Computed values

(100) Ni₁₆V₆Si₇ G-phase surface, top layer 4 Si, then V and, on the other side, top layer V, then 4 Ni by r2SCAN → average surface energy of the two slab faces 2.52 J m⁻², tensile surface stress averaged over both faces and all in-plane directions 1.3 N/m